* Cu2Se (space group No. 164): DFT (PBEsol) cell volume V (3 atoms) 45.30 Å³
* Au2Ag8In (space group C2/m): DFT (PBEsol) cell volume V 375.9 Å³, number of atoms in the cell 22
* Eu2Pt4AlSi3 (space group P-4m2): DFT (r2SCAN) cell volume V (Z = 1) 180.3 Å³
* Mn6S4SeTe (space group No. 8): DFT (PBEsol) (remark: not the ground state) cell volume V (24 atoms) 533.4 Å³
* Cr4ZnC2P (space group No. 187): DFT (PBEsol) cell volume V 83.43 Å³, number of atoms in the cell 8, volume per atom 10.43 Å³
* Cs3KLi2P2 (space group No. 6): DFT (r2SCAN) cell volume V 270.0 Å³, number of formula units Z 1
* HfGeSeTe3 (space group Cmc21): PET-OMAD-S+D3(BJ) (machine-learned potential) cell volume V (Z = 4) 610.1 Å³
* Hf4TiN5 (space group I4/mmm): DFT (PBEsol) cell volume V (20 atoms) 219.9 Å³
* Sc3Al2N5 (space group Immm): PET-OMat-S (machine-learned potential) cell volume V 207.0 Å³, number of formula units Z 2, volume per atom 10.35 Å³
* Ni5Be3 (space group No. 123): DFT (r2SCAN) cell volume V (8 atoms) 72.72 Å³
* Ru2CoAl (space group No. 123): optPBE-vdW cell volume V 52.30 Å³, number of formula units Z 1
* GdLuSeS (space group No. 160): DFT (r2SCAN) cell volume V (hexagonal axes) 263.9 Å³, number of atoms in the cell 12, volume per atom 21.99 Å³